crystal	space group	case	theory	remark	volume in LDA [Å³ per atom]	formation energy in LDA [eV per atom]
HoFe2Ge2	I4/mmm, no. 139	compare: elements	DFT (LDA)	4f levels left out	14.86	-0.529